GFN1-xTB (tight binding) predicts that trigonal Al$_{6}$In$_{2}$As$_{7}$Sb (#156) has a cell volume per atom of 23.3 A^3/atom. r2SCAN+U predicts that Mn6Cr9O20 (Cm) has a cell volume per atom of 10.8 A^3/atom.